Cu2PS4 (I-42m, No. 121)
functional: r²SCAN
lattice constant a: 5.475 Å
lattice constant c: 9.054 Å
density: 3.503 g/cm³
mean distance to the nearest neighbour: 2.120 Å
shortest distance from S to its first shell of neighbours: 2.059 Å
longest distance from S to its first shell of neighbours: 2.274 Å